Computed values

Task: estimate the r²SCAN result for Ir2Te3 in R-3c.
Answer: real permittivity ε′ at 633 nm 12 and imaginary part of the relative permittivity at 633 nm 17

Task: estimate the r²SCAN result for FeCu3 in P-6m2.
Answer: real permittivity ε′ at 633 nm -8.3 and imaginary part of the relative permittivity at 633 nm 16

Task: estimate the r²SCAN result for HfRuAl in P-62m.
Answer: real permittivity ε′ at 633 nm 10 and imaginary part of the relative permittivity at 633 nm 17

Task: estimate the r2SCAN+rVV10 result for Sr8AsP5 in I-4.
Answer: real permittivity ε′ at 633 nm 5.1 and imaginary part of the relative permittivity at 633 nm 0.25